compound	space group	theory	remark	result
Cu2MgSiO4	P-3m1	PBEsol	-	unit cell volume 84.56 Å³; number of formula units Z 1; volume per atom 10.57 Å³
tetragonal Sn$_2$CSi$_5$	#111	r²SCAN	-	conventional cell volume (Z = 1) 162.0 Å³; volume per atom 20.25 Å³
orthorhombic Hf$_2$SnO$_6$	#71	MACE-MPA-0 (machine-learned potential)	-	cell volume V 197.8 Å³; number of formula units Z 2
hexagonal Be$_3$La$_2$P$_4$	#187	PET-MAD-S 1.6 (machine-learned potential)	-	cell volume V (Z = 1) 200.9 Å³; volume per atom 22.32 Å³
Y2VReN6	R3	r²SCAN	-	conventional cell volume (hexagonal axes) 351.3 Å³; number of atoms in the cell 30
hexagonal YGe$_3$N$_5$	#187	r²SCAN	-	cell volume 108.1 Å³; number of formula units Z 1
tetragonal Co$_4$PdPt$_3$	#139	PBEsol	-	unit cell volume (16 atoms) 206.1 Å³
rhombohedral CeZr	#166	SevenNet-0 (machine-learned potential)	-	conventional cell volume (hexagonal axes) 150.8 Å³; number of atoms in the cell 6; volume per atom 25.13 Å³
monoclinic RuMn$_3$Ag$_2$	#6	PET-OMat-S (machine-learned potential)	doubtful	cell volume 92.84 Å³; number of formula units Z 1
orthorhombic CsTlCl$_2$	#74	r²SCAN+rVV10	-	unit cell volume 505.3 Å³; number of atoms in the cell 16
tetragonal HfTi$_5$Fe$_4$Ni$_2$	#139	r²SCAN+rVV10	-	unit-cell volume (24 atoms) 317.2 Å³; volume per atom 13.22 Å³
tetragonal Ta$_6$WMo	#139	EAM (force field)	-	volume of the unit cell (16 atoms) 277.5 Å³; volume per atom 17.34 Å³
Y2O2Se	P-3m1	vdW-DF3-opt2	-	cell volume V 85.78 Å³; number of formula units Z 1; volume per atom 17.16 Å³
monoclinic TaNb$_3$N$_4$	#6	PBE	-	volume of the conventional unit cell 104.5 Å³; number of formula units Z 1
tetragonal Cu$_2$Co$_3$Se$_4$	#115	r²SCAN	-	unit cell volume (Z = 1) 174.1 Å³
orthorhombic RuRh$_2$Al$_3$	#65	PBE	-	cell volume V 161.7 Å³; number of atoms in the cell 12
tetragonal Hf$_2$VAu	#123	SevenNet-0 (machine-learned potential)	-	unit-cell volume (Z = 1) 75.18 Å³
monoclinic ScRu$_5$Si$_4$	#12	r²SCAN	-	volume of the unit cell (20 atoms) 259.0 Å³
trigonal CdHgTe$_2$	#156	PBEsol	-	conventional cell volume 137.8 Å³; number of atoms in the cell 4
MgZrZn2	Amm2	BEEF-vdW	-	unit cell volume (Z = 2) 149.0 Å³
cubic Pr$_4$As$_3$	#220	r²SCAN+rVV10	-	conventional cell volume (Z = 4) 744.2 Å³
rhombohedral Mg$_3$ZnS$_4$	#166	PET-OMat-S (machine-learned potential)	-	cell volume (hexagonal axes) 421.6 Å³; number of atoms in the cell 24
triclinic NiPtCu$_{12}$	#2	GFN1-xTB (tight binding)	-	cell volume V (Z = 1) 195.8 Å³
trigonal KAg$_3$S$_2$	#164	r²SCAN+rVV10	-	cell volume V (6 atoms) 153.4 Å³
AgGaTe2	R3m	r²SCAN	-	unit cell volume (hexagonal axes) 375.9 Å³; number of formula units Z 3
tetragonal CuHg$_2$GaSe$_4$	#121	r²SCAN+rVV10	-	cell volume V 400.6 Å³; number of formula units Z 2
MgCd2Zn2O5	Cm	r²SCAN	-	conventional cell volume 268.1 Å³; number of atoms in the cell 20
Cs5V2Se6	P1	r²SCAN	-	unit cell volume 550.8 Å³; number of formula units Z 1
Tl4CePu3O12	C2/m	r²SCAN+U	-	unit-cell volume (40 atoms) 643.2 Å³
trigonal WNiP$_2$	#164	PBEsol	-	volume of the unit cell (Z = 1) 52.79 Å³
hexagonal Pt$_2$BiSn	#187	PBEsol	-	unit-cell volume 85.15 Å³; number of atoms in the cell 4
orthorhombic Y$_2$ScAlN$_4$	#25	PET-OMAD-S (machine-learned potential)	-	volume of the unit cell 113.0 Å³; number of formula units Z 1